Computed values

Cd3O2S (Cc); DFT (r2SCAN); magnetic moment per atom: 0.0 μB per atom
Cu₄Hf₃ (I4/mmm), (001) facet; DFT (r2SCAN); γ_surf: 2.0 J/m²
MgNpS₄Tl₂ (P2/m); r²SCAN+rVV10 shifted to the HSE06 gap; long-wavelength index of refraction: 2.66; ε∞: 7.08; index of refraction n for 589 nm light: 2.95; long-wavelength birefringence: 0.143; birefringence Δn at 589 nm: 0.171; optical absorption edge at 1 μm⁻¹ (direct transitions only): 2.22 eV
HfTiO4 (P2/c); DFT (r2SCAN); static dielectric constant ε0: 38; vs experimental value: HfTiO4 (Pbcn): static permittivity = 33.3 (ceramic, quenched (high) form)
PdTe2 (P-3m1); r²SCAN+D3(BJ); lowest optical phonon frequency at Γ (imaginary shown as negative): 68.33 cm^-1
Pd5Cu5Au2 (C2/m); DFT (r2SCAN); formation energy per atom: -0.1 eV atom⁻¹
columbite-type MgO₆V₂; hybrid DFT (HSE06); magnetic moment per atom: 0.0 μB per atom
Ni10SnSi (C2/m); DFT (PBEsol); calculated bandgap: 0.0 eV
CoI₄Li₂ (I4̄2m); r²SCAN+U+rVV10; Co 3d electron count per atom (filled states): 7.4; mean energy of the filled cobalt 3d states measured from the valence band edge: -3.59 eV; I 5p electron count per atom (filled states): 5.6; mean energy of the filled iodine 5p states measured from the valence band edge: -1.30 eV
AsCaMgSbSr (Cmc2₁); r²SCAN and r²SCAN+rVV10; static dielectric constant ε0: 16
NaS₄SiY (P2₁), calculated at 300 K; DFT (r2SCAN); median group velocity of heat-carrying phonons along the direction of lowest thermal conductivity: 1.5 km s⁻¹; median τph (heat carriers, lowest-κ direction): 4.7 ps
N₃SrTc (C2/c); G0W0@r²SCAN (with r²SCAN's spin-orbit coupling added); calculated smallest direct gap from G0W0 with spin-orbit coupling: 2.85 eV; calculated energy of the minimum direct gap above Eg in G₀W₀ with SO coupling: 0.06 eV
Cu3Mg(OH)6Cl2 (P-3m1); r²SCAN+U+rVV10; interlayer slip barrier per unit area: 32.97 meV Å⁻²; barrier height for layer gliding (at the higher-barrier gap where there are two): 32.97 meV Å⁻²
CrIr₅Mn₂ (Pbam); DFT (r2SCAN); distance between the nearest chromium and iridium atoms: 2.65 angstrom; distance between the nearest manganese and iridium atoms: 2.67 angstrom
Ca₉In₄ (I4/m); DFT (r2SCAN) (remark: metallic, and in good metals electrons carry most of the heat); bulk-to-shear modulus ratio: 2.27; vl: 3.77 km s⁻¹; transverse sound velocity: 1.99 km s⁻¹; Debye-averaged speed of sound: 2.22 km s⁻¹; characteristic Debye temperature Θ: 206 K; minimum phonon thermal conductivity: 0.42 W m-1 K-1
CdP₄Si₂Zn (I4̄); DFT (r2SCAN); elastic tensor component C16: 0.1 GPa